compound; space group; functional; shear elastic modulus [GPa]; Young's modulus E [GPa]
AlF3; Cmcm; r2SCAN; 67; 140